{"compound": "K2NiF4-type potassium tetrafluorocobaltate(II)", "space_group": "I4/mmm, #139", "method": "r²SCAN", "unit-cell volume [Å³]": 214.2, "number of formula units Z": 2, "volume per atom [Å³]": 15.30}
{"compound": "V3N2", "space_group": "R-3c", "method": "r2SCAN+rVV10", "unit cell volume (hexagonal axes) [Å³]": 289.8, "number of atoms in the cell": 30}
{"compound": "Li₃Cu₂P₂", "space_group": "P6₃mc, #186", "method": "r²SCAN", "cell volume V (Z = 2) [Å³]": 202.7}
{"compound": "RbNaS", "space_group": "F-43m", "method": "GGA-PBEsol", "conventional cell volume (Z = 4) [Å³]": 375.3, "volume per atom [Å³]": 31.27}
{"compound": "In5GaAs6", "space_group": "Cm", "method": "TPSS", "unit cell volume [Å³]": 676.5, "number of formula units Z": 2}
{"compound": "Tl3CuNb2Se12", "space_group": "P21/c", "method": "optB86b-vdW", "volume of the unit cell (72 atoms) [Å³]": 1900}
{"compound": "CoMg₄O₅", "space_group": "Immm, #71", "method": "rigid-ion Morse (force field)", "volume of the unit cell [Å³]": 190.7, "number of atoms in the cell": 20}
{"compound": "TiNi8Ga", "space_group": "P4/m", "method": "r2SCAN+rVV10", "conventional cell volume [Å³]": 110.4, "number of formula units Z": 1, "volume per atom [Å³]": 11.04}
{"compound": "Nb5P", "space_group": "Cmmm", "method": "PET-OMat-S (machine-learned potential)", "cell volume V [Å³]": 206.9, "number of formula units Z": 2, "volume per atom [Å³]": 17.24}
{"compound": "ZrNI (zirconium nitride iodide)", "space_group": "C2/c, #15", "method": "r2SCAN+D4", "unit-cell volume [Å³]": 605.0, "number of atoms in the cell": 24}
{"compound": "Nb₄Mn", "space_group": "I4/m, #87", "method": "PET-MAD-S 1.6 (machine-learned potential)", "unit-cell volume [Å³]": 165.5, "number of atoms in the cell": 10}
{"compound": "NaNO₃ (sodium nitrate)", "space_group": "R3̄, #148", "method": "r2SCAN+rVV10", "unit-cell volume (hexagonal axes) [Å³]": 369.6, "number of atoms in the cell": 30}
{"compound": "Sc₄Al₃GaO₁₂", "space_group": "P1̄, #2", "method": "GGA-PBEsol", "unit-cell volume (20 atoms) [Å³]": 188.7}
{"compound": "SrMgSnSe₄", "space_group": "Fdd2, #43", "method": "RPBE", "volume of the conventional unit cell (Z = 32) [Å³]": 7052, "volume per atom [Å³]": 31.48}
{"compound": "LiMg₂TcN₄", "space_group": "Pmn2₁, #31", "method": "r²SCAN", "volume of the conventional unit cell [Å³]": 200.0, "number of formula units Z": 2, "volume per atom [Å³]": 12.50}
{"compound": "MgCd4SSe4", "space_group": "R3m", "method": "r²SCAN", "cell volume V (hexagonal axes) [Å³]": 828.3, "number of formula units Z": 3}